Calculated properties

| formula | symmetry | system | method | remark | result |
|---|---|---|---|---|---|
| CdAu2Sn | Pm | - | SevenNet-l3i5 (machine-learned potential) | doubtful: it relaxed to a cell whose proportions differ from the given one's by over 8% | Hill-averaged shear modulus G_H 7.48 GPa; Hill Young's modulus E_H 21.51 GPa; polycrystalline Poisson's ratio ν (Hill average) 0.438; polycrystalline longitudinal sound velocity 2.421 km s⁻¹; transverse sound velocity v_t of the polycrystalline aggregate 0.802 km s⁻¹; Debye temperature from elastic constants 96.49 K |
| La3IrSi2 | Pnma | - | r²SCAN | - | mean atomic volume 26.2 Å³/atom |
| La4Si2O7S3 | I4_1/amd | neutral sulfur vacancy, Wyckoff position 4a at (0, 0.75, 0.12), S-rich limit | r²SCAN | - | formation energy before relaxation 4.82 eV; Δμ_tot 0.0 Bohr magnetons |
| Ca2CoIr | R3m | - | r2SCAN+rVV10 | - | slope of ln(magnetic moment) vs. ln(volume) 0.18; bulk modulus (K) 31.5 GPa |
| Ti2GeSi3 | Cm | - | GGA-PBEsol | - | DOS within ~0.2 eV of E_F 0.486 states/eV per atom; Drude plasma energy ħω_p averaged over directions 5.838 eV; ⟨ρλ⟩ (orientational average) 9.812 10⁻¹⁶ Ω m² |
| zinc-blende InP | - | defect pair of a substitutional cadmium impurity at the indium site and a phosphorus-on-indium antisite defect | HSE | - | total magnetic moment in charge state +1 0 Bohr magnetons; total magnetic moment in charge state 0 1 Bohr magnetons; total magnetic moment in charge state -1 0 Bohr magnetons |
| CaY2Te4 | Imma | - | r2SCAN+rVV10 | - | constant-volume specific heat capacity at 298 K 0.233 J/g·K |
| CaHPO3·H2O | P2_1/c | - | r2SCAN+rVV10 | - | average vibrational frequency of the calcium atoms 217 cm⁻¹; average vibrational frequency of the hydrogen atoms 1609 cm⁻¹; average vibrational frequency of the phosphorus atoms 586 cm⁻¹; average vibrational frequency of the oxygen atoms 454 cm⁻¹ |
| LaGaTe2 | P2_1/m | - | r2SCAN+rVV10 with HSE06 band edges | - | n-type pinning energy below the conduction band minimum 0.49 eV |
| ZrMo2N3 | R32 | - | MACE-MPA-0 (machine-learned potential) | doubtful: it relaxed to a cell whose proportions differ from the given one's by over 8% | formation energy per atom -0.66 eV per atom |
| Pt2Ge deposited on InP (110) | - | - | r2SCAN with HSE06 band edges | this method failed a lab check: a barrier's change between two contacts on one III–V crystal; this method failed a lab check: a barrier's change between two nitrides or other such compounds on Si or Ge | Schottky barrier Φ_n 0.381 eV; Schottky barrier Φ_p 0.955 eV |
| Ga4GeS7 | Pc | - | r²SCAN | - | first-neighbor distance r(Ga–S) 2.21 Å; first-neighbor distance r(Ge–S) 2.45 Å |